Calculations on SrZn4 (I4/mmm, No. 139) with r2SCAN meta-GGA yield a reflectance dip wavelength of 600 nm and a reflectance at the dip of 67 %.
With r2SCAN meta-GGA, we obtain for BaCuS2 (P4/nmm, No. 129) a reflectance dip wavelength of 550 nm and a reflectance at the dip of 10 %.